DFT results

| compound | space group | functional | result |
|---|---|---|---|
| hafnium ruthenium silicide (Hf2Ru3Si) | P63/mmc | r²SCAN | unit cell volume 188.3 Å³; number of formula units Z 2 |
| A15 triniobium germanide | - | rev-vdW-DF2 | unit cell volume 135.4 Å³; number of formula units Z 2 |
| iron cobalt zinc oxide (Fe2Co3ZnO8) | Imm2 | MACE-MPA-0 (machine-learned potential) | unit cell volume 300.5 Å³; number of formula units Z 2 |
| platinum palladium nickel silicide (PtPd2NiSi4) | Pm | PBE | unit cell volume (8 atoms) 116.5 Å³; volume per atom 14.56 Å³ |
| intermetallic Ti5Nb8 | I4/m | PBE | unit cell volume 461.0 Å³; number of atoms in the cell 26 |
| SrNiCuZn | R3m | r²SCAN | unit cell volume (hexagonal axes, 12 atoms) 238.4 Å³ |
| CuAu-type InGaP2 | - | GFN1-xTB (tight binding) | unit cell volume 96.31 Å³; number of formula units Z 1 |
| calcium zirconium vanadium oxide (CaZrV2O8) | I-4 | r²SCAN | unit cell volume 268.8 Å³; number of atoms in the cell 24 |
| barium zinc manganese selenide (BaZnMnSe3) | Cmcm | r2SCAN+rVV10 | unit cell volume (Z = 4) 590.2 Å³; volume per atom 24.59 Å³ |
| Ti16Os16Ir16Ga15Ge | I-43m | r²SCAN | unit cell volume 1811 Å³; number of formula units Z 2; volume per atom 14.15 Å³ |
| Ag5SbS4 | Cmc21 | r²SCAN | unit cell volume 848.8 Å³; number of atoms in the cell 40 |
| intermetallic Fe4Pt5Ni7 | Cmm2 | r²SCAN | unit cell volume (Z = 2) 402.8 Å³ |
| intermetallic Cu5Pt3 | P-6m2 | PBEsol | unit cell volume (8 atoms) 108.5 Å³; volume per atom 13.57 Å³ |
| strontium tungsten fluoride (SrWF6) | R-3m | r²SCAN | unit cell volume (hexagonal axes) 326.3 Å³; number of atoms in the cell 24 |
| MgBeSiC2 | P3m1 | r²SCAN | unit cell volume 47.40 Å³; number of formula units Z 1; volume per atom 9.480 Å³ |
| B3N2As | P3m1 | PET-OMAD-S (machine-learned potential) | unit cell volume (6 atoms) 49.35 Å³ |
| protactinium nickel phosphide (PaNiP) | P63/mmc | r²SCAN | unit cell volume 100.3 Å³; number of formula units Z 2 |
| Pb6S5Se | C2/m | TPSS | unit cell volume (24 atoms) 650.1 Å³; volume per atom 27.09 Å³ |
| Zn7S3Se2Te2 | Imm2 | SevenNet-l3i5 (machine-learned potential) | unit cell volume 663.6 Å³; number of atoms in the cell 28 |
| Ce3CuGeS7 | P63 | r²SCAN | unit cell volume (Z = 2) 536.4 Å³ |
| VMoN2 | P-3m1 | revPBE | unit cell volume 38.12 Å³; number of atoms in the cell 4 |
| Ag2O3 (silver sesquioxide) | Fdd2 | r2SCAN+rVV10 | unit cell volume 489.6 Å³; number of atoms in the cell 40; volume per atom 12.24 Å³ |
| La3Fe2Si2N3 | I4/mmm | r²SCAN | unit cell volume (20 atoms) 324.2 Å³; volume per atom 16.21 Å³ |
| intermetallic Ca2Ag2ZnNi7 | Pm | PBEsol | unit cell volume 165.8 Å³; number of atoms in the cell 12 |
| calcium vanadium oxide (CaVO2) | R-3m | HSE06 | unit cell volume (hexagonal axes, 12 atoms) 138.6 Å³ |
| Rh10SnPb | C2/m | LDA | unit cell volume 344.3 Å³; number of formula units Z 2 |
| intermetallic MgRh2Ga | Fm-3m | PBEsol | unit cell volume (16 atoms) 220.0 Å³; volume per atom 13.75 Å³ |
| NaZn2GaBr6 | C2/c | r2SCAN+rVV10 | unit cell volume (40 atoms) 1196 Å³ |
| sodium magnesium aluminum sulfide (NaMg2AlS4) | I-4 | r2SCAN+rVV10 | unit cell volume 361.4 Å³; number of atoms in the cell 16 |
| TaNi | P4/mmm | PET-OMat-S (machine-learned potential) | unit cell volume 28.53 Å³; number of atoms in the cell 2 |
| intermetallic Y2IrCu | P4/mmm | r²SCAN | unit cell volume 80.96 Å³; number of formula units Z 1; volume per atom 20.24 Å³ |
| Ba2ZrTiO6 | P4mm | PBEsol | unit cell volume 138.1 Å³; number of atoms in the cell 10 |